First-principles data

r2SCAN+rVV10 predicts that the trigonal PtSe₂(0001)/tetragonal AgInTe₂(001) interface (remark: this method failed a lab check: work of separation) has a work of separation of 0.18 J/m².

r2SCAN+rVV10 gives P4132 Nb3Al2C(110) on F-43m SiGe(110) (remark: this method failed a lab check: work of separation) a work of separation of 2.74 J/m².

r2SCAN+rVV10 predicts that F-43m GaAs(110) on C2/m HgCdO2(11-1) has a work of separation of 0.78 J/m², a shortest distance across of 1.82 Å and an interface dipole of 0.37 eV.

r2SCAN+rVV10 predicts that the orthorhombic ZrGe(010)/monoclinic Ta₂O₅(100) interface (remark: this method failed a lab check: work of separation) has a work of separation of 1.29 J/m².